Computed values

formula, space group, theory, result
LaCuPdAu intermetallic, Pmmm, PBEsol, volume per atom 19.1 Å³ per atom
F-43m AlP(110) on P42/mnm ZnF2(110), -, r²SCAN+rVV10, interfacial work of separation 1.54 J/m2; shortest interatomic distance across the interface 1.73 Å; interface dipole potential -0.38 eV
C12H15ClN4O3, P-1, r²SCAN+rVV10, calculated E_g 1.98 eV
HfVRu2 intermetallic, Fm-3m, r2SCAN, unscreened free-electron (Drude) plasma energy 3.42 eV; energy of the lowest plasmon mode 10.64 eV; percentage of solar radiation absorbed by an opaque slab 41 %; luminous transmittance of a 10 nm thick film 12 %; average interband contribution to Im(ε) in the 800–2500 nm range 37